r2SCAN gives TiMn2B4 [Immm] an interband ε2 (0.5 eV) of 49, an interband ε2 (0.75 eV) of 31, an interband ε2 (1 eV) of 31, an interband ε2 (1.25 eV) of 30, an interband ε2 (1.5 eV) of 23 and an interband ε2 (2 eV) of 23.
SCAN gives SnCuAuZr [Pmmm] a calculated band gap of 0.00 eV.
r2SCAN predicts that Al4IrNiY2 [Amm2] has an elastic constant (C11) of 168 GPa, an elastic constant (C12) of 91.1 GPa, an elastic constant (C13) of 56.9 GPa, an elastic constant (C22) of 188 GPa, an elastic constant (C23) of 67.2 GPa and an elastic constant (C33) of 139 GPa.
r²SCAN+U predicts that LaTi6O12 [Cm] has an electrons per atom (filled shells, O 2p) of 4.9 and a band centre from the valence band top (filled shells, O 2p) of -5.11 eV.
HSE06 gives the (10-2) surface of K2Co(CO3)2·4H2O [P21/c] (ending in H over K, from the bulk band edges) a surface electron affinity of 0.47 eV.
HSE06 gives InZn2AgTe4 [I-42m] a calculated least direct gap of 1.53 eV.
HSE06 + spin-orbit coupling predicts that an InAs/In0.375Al0.625As0.5Sb0.5 heterostructure on a (001) InAs substrate has an electron barrier from the first layer into the second of 1.053 eV, a hole barrier from the first layer into the second of -0.127 eV, a calculated first layer's gap of 0.300 eV and a calculated second layer's gap of 1.226 eV.
r²SCAN+rVV10 and r²SCAN gives WO2Cl2 (tungstyl chloride) [Pmc2_1] a strongest Raman line of 798 cm-1, a strongest Raman line percent of area of 27, a strongest Raman line efficiency of 1600 ×10⁻⁹ per cm per sr, a total Raman efficiency of 5800 ×10⁻⁹ per cm per sr and a mean electronic permittivity of 3.50.
OFR2 predicts that a S-for-P substitution in WPO5 [C2/c] (substituted fraction x = 1/4) (remark: doubtful: it includes the strain energy of another functional's geometry) has a substitution energy of 4.89 eV.
PBEsol gives Cu2InGaTe4 [I-42m] (+0.5% biaxial strain in the (001) plane) a lowest optical phonon at the zone centre (negative if imaginary) of 48.34 cm⁻¹.
r2SCAN gives the (0001) face of KPO2NH [R-3] (outermost layer H (out of KH), subsurface O, N, P, K (out of KH) and O) a calculated gap at face of 5.18 eV.
r2SCAN gives SnAu [Fm-3m] a reflectance (450 nm) of 86 %, a reflectance (550 nm) of 85 %, a reflectance (633 nm) of 77 % and a reflectance (650 nm) of 77 %.
r2SCAN predicts that AgGaAl2 [R-3m] has a formation energy of 0.02 eV per atom.
GW (G0W0@r²SCAN) gives Bi2Ge2Se5 [P-3m1] a calculated least direct gap of 0.83 eV, a quasiparticle weight at valence top of 0.76, a quasiparticle weight at conduction bottom of 0.78, a calculated band gap with spin-orbit coupling of 0.45 eV and a calculated least direct gap with spin-orbit coupling of 0.45 eV.
TM predicts that NbGe [P6_3/mmc] has a formation energy of -0.17 eV per atom.
r2SCAN predicts that SnCuLa3S7 [P6_3] (remark: signs depend on the cell's orientation) has a second-harmonic coefficient (d31) of -6.36 pm/V and a second-harmonic coefficient (d33) of 2.97 pm/V.
r²SCAN+U+rVV10 gives MnCuKCl5 [C2/c] a magnetic moment of 0.50 μB per atom.
r²SCAN+rVV10 predicts that a neutral Ag monovacancy in IrAg2F6 [P-31m] (27-atom simulation cell, with respect to the elemental phases) (remark: doubtful: it includes the strain energy of another functional's geometry) has a formation energy of 0.34 eV.
r²SCAN+rVV10 gives C8H10Cl2O2Ru [P-1] a mean Bader basin volume (Ru) of 14.2 Å³, a mean Bader basin volume (H) of 5.5 Å³, a mean Bader basin volume (C) of 8.9 Å³, a mean Bader basin volume (O) of 15.0 Å³ and a mean Bader basin volume (Cl) of 28.4 Å³.
r²SCAN+rVV10 predicts that Im-3m V(110) on Cmc21 MoP2(010) has a work of separation of 3.86 J/m², a shortest distance across of 2.22 Å and a contact potential of 0.01 eV.
r²SCAN+rVV10 predicts that BiY6Sb5 [C2/m] has an interband ε2 (0.5 eV) of 2.7, an interband ε2 (0.75 eV) of 0.59, an interband ε2 (1 eV) of 7.9, an interband ε2 (1.25 eV) of 16, an interband ε2 (1.5 eV) of 13 and an interband ε2 (2 eV) of 12.
r2SCAN predicts that Li12Na3RbSi4O16 [I4/m] has an energy above hull of 0.0 meV/atom, a cohesive energy of 4.93 eV/atom and a density of 2.72 g/cm³.
r2SCAN gives InZnPdRh [F-43m] an interband ε2 (0.5 eV) of 40, an interband ε2 (0.75 eV) of 22, an interband ε2 (1 eV) of 15, an interband ε2 (1.25 eV) of 13, an interband ε2 (1.5 eV) of 12 and an interband ε2 (2 eV) of 14.
r²SCAN+rVV10 predicts that Cs8Cu16PtV7Se32 [P1] (remark: the magnetic order is undecided) has a largest atomic moment of 0.21 μB and a magnetisation of 0.01 T.